Simulation summary

- amorphous Zr54Al46 oxide: r2SCAN meta-GGA (remark: a learned potential made the glass) dielectric constant κ (static) 16.626
- ZrNbAl₄ (space group #216): DFT (PBEsol) lowest optical phonon frequency at Γ (imaginary shown as negative) 142.1 1/cm
- SrAg₂O₄ (space group #88), at 300 K: r2SCAN meta-GGA frequency below which phonons contribute 50% of κL 61 1/cm, frequency below which phonons contribute 90% of κL 117 1/cm
- Hf₃Te (space group #223): SCAN+rVV10 E_f -0.3 eV per atom
- Ga₂GeTe (space group #122): HSEsol mean atomic volume 26 Å³ per atom
- NiSi (nickel monosilicide) (space group #12): r2SCAN meta-GGA E_f -0.4 eV per atom [expt.: NiSi (Pnma): formation enthalpy -20.6 kcal/mol (298 K)]
- Cu2ZrS3 (space group C2/m): r2SCAN meta-GGA effective hole mass parallel to b 0.71 mₑ, hole effective mass along a direction 18° from [101] 2.1 mₑ, hole eff. mass (32° from c) 12 mₑ
- Na2MgZrS4 (space group P2/m), gap: G0W0: the Bethe-Salpeter equation (on r²SCAN's bands, from G0W0's gap) computed excitation energy of the lowest bright exciton (using the G0W0 quasiparticle gap) 2.24 eV
- KGaGeS₄ (space group #82): r2SCAN meta-GGA ⟨ε∞⟩ 4.501, long-wavelength refractive index n∞ averaged over polarisation directions 2.122, birefringence Δn (ne − no) -0.059
- RbCu2H3Se2O10 (space group C2/m): r2SCAN meta-GGA effective hole mass parallel to b 3.0 mₑ, hole band mass in a direction inclined at 4° to [100] 6.7 mₑ
- Mg₂Pd₂Al (space group #71), +1.5% uniaxial strain along [001], other dimensions held: TASK computed band gap 0.0 eV
- ZnCr₂SnO₆ (space group #146), (112̄0) surface, O termination above O, O and ZnCr₂Sn, from the bulk band edges: r²SCAN+U surface ionization potential (IP) 6.8 eV
- LiSrLa3MnO8 (space group Amm2): r²SCAN+U nearest-neighbour Mn–O distance 1.85 Å, nearest-neighbour Li–O distance 1.96 Å, nearest-neighbour La–O distance 2.28 Å, nearest-neighbour Sr–O distance 2.55 Å
- LaRh₃Ge₂ (space group #191): r2SCAN meta-GGA DOS at the Fermi level 0.25 per eV per atom
- K3EuSi2O7 (space group P63/mmc): r2SCAN meta-GGA conduction-band effective mass parallel to the ab plane 9.8 mₑ, me*[001] 16 mₑ
- Cu2Ag2Zn3 (space group C2/m): r2SCAN meta-GGA interband contribution to ε2 at 3 eV 9.9, interband contribution to ε2 at 5 eV 3.7
- MgPbP₂ (space group #122), +2.4% uniaxial strain along [001]: r2SCAN meta-GGA direction-averaged hole mass mh (harmonic mean) 0.204 mₑ, median photon energy hν for optical transitions 3.057 eV, E(ε) − E(0) 2.130 meV per atom, uniaxial tensile stress (negative in compression) 1.123 GPa
- ordered Mg₀.₅Zn₀.₅Te (space group #156): r²SCAN+rVV10 computed Eg (direct) 1.84 eV, bandgap calculated with spin–orbit coupling (SOC) 1.57 eV
- AgCu₂Cl₆ (space group #2): r²SCAN+rVV10 μ_0M_s 0.18 T
- YbNbO₄ (ytterbium orthoniobate) (space group #15), at 600 K: r2SCAN meta-GGA median mean free path of heat-carrying phonons 8.6 nm, median group velocity of heat-carrying phonons 2.8 km s⁻¹, median lifetime of heat-carrying phonons 2.7 ps
- SrNi₂Cu (space group #160): r2SCAN meta-GGA net magnetization 0.1 Bohr magnetons per atom
- LaCuOS (lanthanum copper oxysulfide) (space group #129), sulfur vacancy: DD-RSH-CAM E(2+/+) - E_VBM 1.10 eV, E_CBM - E(2+/+) 2.45 eV, E(+/0) - E_VBM 1.13 eV, E_CBM - E(+/0) 2.42 eV, E(0/−) - E_VBM 3.09 eV, E_CBM - E(0/−) 0.46 eV
- ZrPd₃/germanium(110) Schottky contact: r²SCAN with HSE06 band edges (remark: this method failed its lab check) Schottky barrier to the conduction band 0.52 eV, Schottky barrier to the valence band 0.13 eV
- MgAl2S4 (space group R-3m), electrons: r²SCAN with spin–orbit coupling (S²σ/τ)_max at T = 300 K 26 ×10¹⁰ W/(m K² s), (S²σ/τ)_max at T = 600 K 67 ×10¹⁰ W/(m K² s), (S²σ/τ)_max at T = 900 K 110 ×10¹⁰ W/(m K² s)